Calculated properties

| crystal | space group | method | result |
|---|---|---|---|
| In4Al2AsP5 | P3m1, No. 156 | PET-MAD-S 1.6 (machine-learned potential) | volume of the conventional unit cell (Z = 1) 292.0 Å³ |
| BaPd2Ge2 | I4/mmm, No. 139 | DFT (PBEsol) | volume of the conventional unit cell (10 atoms) 211.8 Å³; volume per atom 21.18 Å³ |
| Zr2TaCN2 | P-3m1, No. 164 | r2SCAN meta-GGA | volume of the conventional unit cell (6 atoms) 71.10 Å³ |
| NbSbF10 | P-1, No. 2 | r2SCAN+rVV10 | volume of the conventional unit cell 341.0 Å³; number of atoms in the cell 24; volume per atom 14.21 Å³ |
| Na2MgSiO4 | Pc | DFT (PBE) | volume of the conventional unit cell 209.1 Å³; number of formula units Z 2 |
| Na3InCl6 | R-3, No. 148 | PET-OMAD-S+D3(BJ) (machine-learned potential) | volume of the conventional unit cell (hexagonal axes, Z = 3) 721.0 Å³ |
| FeMn4Ge3 | P4/mmm | PET-OMat-S (machine-learned potential) | volume of the conventional unit cell 103.3 Å³; number of formula units Z 1 |
| Sr2AlTaO6 | R-3, No. 148 | vdW-DF3-opt2 | volume of the conventional unit cell (hexagonal axes, 30 atoms) 356.5 Å³; volume per atom 11.88 Å³ |
| Cs2Zn2AsP | C2/m | DFT (PBEsol) | volume of the conventional unit cell (24 atoms) 685.3 Å³ |
| Sn3GeO8 | R-3, No. 148 | rigid-ion Morse (force field) | volume of the conventional unit cell (hexagonal axes) 379.2 Å³; number of atoms in the cell 36 |
| Au3Ag | I4/mmm, No. 139 | r2SCAN meta-GGA | volume of the conventional unit cell 139.7 Å³; number of formula units Z 2; volume per atom 17.46 Å³ |
| W3Mo | Pm-3m, No. 221 | DFT (PBE) | volume of the conventional unit cell 65.48 Å³; number of formula units Z 1 |
| GeSi11 | P3m1, No. 156 | GFN1-xTB (tight binding) | volume of the conventional unit cell (Z = 1) 265.8 Å³; volume per atom 22.15 Å³ |
| LaSbS3 | Pnma, No. 62 | r2SCAN+rVV10 | volume of the conventional unit cell (Z = 4) 465.8 Å³ |
| LiAl2 | Fm-3m, No. 225 | HSEsol | volume of the conventional unit cell (Z = 4) 205.9 Å³; volume per atom 17.16 Å³ |
| Ta2B | I4/mcm | r2SCAN meta-GGA | volume of the conventional unit cell (12 atoms) 163.0 Å³; volume per atom 13.58 Å³ |